Calculated properties

We ran r2SCAN meta-GGA on AgPd(CO3)2 in #2 and found that its largest sphere-integrated spin magnetisation is 0.60 Bohr magnetons. We ran HSE06 hybrid DFT on an interstitial H atom (H_i) in 2H-MoSe2 and found that its emission bandwidth at 300 K for hole capture by a center of charge 0 is 0.37 eV. We ran r2SCAN meta-GGA on Y2CuZn in P4/mmm and found that its real part of the dielectric function at 633 nm is -1.1 and its optical dielectric constant (imaginary part, 633 nm) is 12. We ran r²SCAN+rVV10 on the gold niobium telluride AuNb2Te4 in #12 and found that its interband imaginary permittivity ε″ at 3 eV is 15 and its interband imaginary permittivity ε″ at 5 eV is 11. We ran AMSET without the carriers' screening of phonons (r²SCAN's bands fitted to HSE06's, with spin-orbit coupling) on Cu2HgSiTe4 in #121 (temperature: 600, bands: hse06, carriers: holes, doping: 19) and found that its hole mobility at 600 K (AMSET) is 82 cm²/(V s), its μ_h (AMSET, 600 K, second-best axis) is 77 cm²/(V s), its relative contribution of polar optical phonons to hole scattering in the pure crystal at 600 K is 91 %, its intrinsic hole–polar-phonon scattering rate at 600 K is 47.4 per ps, its hole mobility at p = 10¹⁹ cm⁻³ and 600 K (AMSET) is 67 cm²/(V s) and its hole conductivity σ_p from AMSET (10¹⁹ holes/cm³, 600 K) is 108 S/cm. When the (001) surface of terbium selenide Tb4Se5 in #87 is calculated with r2SCAN meta-GGA, the surface energy γ is 0.50 J/m2. When a W dopant on an Ir site (W_Ir) in L12 VIr3 (1 in 24) is calculated with HSE06 hybrid DFT, the DOS within ~0.4 eV of E_F is 0.382 states/eV per atom. We ran r2SCAN meta-GGA on the (10-10) surface of hexagonal Na3P in P63/mmc (ending in half a plane of Na over Na2P) and found that its Δz of surface Na (positive away from the slab center) is -0.06 Å. When intermetallic MgIrPdGa in #216 is calculated with r2SCAN meta-GGA, the atomic volume is 14.4 A^3/atom. When the sodium calcium tin arsenide Na4Ca2SnAs4 in #9 is calculated with r²SCAN+rVV10, the tin electric field gradient (V_zz) is -4.10 ×10²¹ V/m² and the asymmetry parameter of the electric field gradient at Sn is 0.93. We ran HSE06+SOC on holes in Al5C3N in #186 and found that its Seebeck coefficient at 900 K and a carrier concentration of 1e+18 cm⁻³ is 749 μV K⁻¹, its Seebeck coefficient at 900 K and a carrier concentration of 1e+19 cm⁻³ is 551 μV K⁻¹, its Seebeck coefficient at 900 K and a carrier concentration of 1e+20 cm⁻³ is 352 μV K⁻¹ and its Seebeck coefficient at 900 K and a carrier concentration of 1e+21 cm⁻³ is 151 μV K⁻¹. When Y8ZnTe4S3 in R-3m is calculated with r²SCAN+rVV10, the bulk modulus K is 74 GPa. When intermetallic MgAuZn2 in #63 is calculated with r2SCAN meta-GGA, the calculated density is 8.41 g cm⁻³, the formation energy with respect to competing phases is 41 meV atom⁻¹, the cohesive energy per atom is 2.29 eV/atom and the DOS at E_F is 0.30 per eV per atom. When the potassium tin hydride KSnH in #40 (-2% biaxial strain in the (001) plane) is calculated with r2SCAN meta-GGA (remark: without LO-TO splitting), the highest-frequency Γ mode without LO–TO splitting is 1544 cm⁻¹. When Ca2EuP2 in P-3m1 is calculated with r²SCAN+rVV10, the net magnetic moment μ is 1.40 μ_B/atom. We ran r²SCAN+rVV10 on C5H5BClNO2 in #14 and found that its conduction-band density-of-states effective mass is 6.8 m_0, its N_c at 300 K is 4.4e+20 per cm³, its energy offset of the second conduction band from the first is 0.00 eV, its m_h is 16 m_0, its effective hole mass for density of states calculations is 15 m_0 and its hole effective density of states (Nv) at 300 K is 1.5e+21 per cm³. When K2Te4O9 in #14 is calculated with r2SCAN meta-GGA, the Bader volume averaged over K sites is 20.3 Å³, the Bader volume averaged over Te sites is 18.8 Å³ and the Bader volume averaged over O sites is 16.0 Å³. We ran r²SCAN+U on LiTlNpI6 in P-31c and found that its VBM offset between the two spin channels is 0.08 eV and its energy separation between the spin-up and spin-down conduction band minima is 1.04 eV. When the silver zinc fluoride Ag2ZnF8 in #14 is calculated with r2SCAN meta-GGA, the static ε_r is 6.2. When the manganese gallium protactinium oxide MnGaPa2O8 in #12 is calculated with HSE06 hybrid DFT, the computed lowest direct bandgap is 3.53 eV and the computed energy gap including spin-orbit interaction is 3.33 eV. When Ca vacancy in Ca6SnO8 in Fm-3m (in the growth that favours it most) is calculated with r²SCAN with HSE06 band edges (remark: further charges may be stable), the charge-state +4 formation energy (E_F at the VB maximum) is 4.11 eV, the charge-state +3 formation energy (E_F at the VB maximum) is 3.79 eV, the charge-state +2 formation energy (E_F at the VB maximum) is 3.47 eV, the charge-state +1 formation energy (E_F at the VB maximum) is 4.01 eV, the charge-state 0 formation energy (E_F at the VB maximum) is 4.96 eV and the charge-state -1 formation energy (E_F at the VB maximum) is 4.97 eV. When intermetallic Zr4AgIn3 in #139 is calculated with r2SCAN meta-GGA, the shear modulus is 39.6 GPa, the modulus of elasticity is 105 GPa, the Poisson's ratio σ is 0.33, the calculated density is 7.94 g cm⁻³, the modulus of hydrostatic compression is 103 GPa and the universal anisotropy index A^U is 2.0. When intermetallic Zr5TaFe4 in #123 is calculated with r2SCAN meta-GGA, the largest sphere-integrated spin magnetisation is 1.62 Bohr magnetons. When CuAlSiSe4 in #82 (at 300 K) is calculated with r2SCAN meta-GGA, the frequency below which phonons contribute 50% of κ_L is 35 cm⁻¹ and the frequency below which phonons contribute 90% of κ_L is 61 cm⁻¹.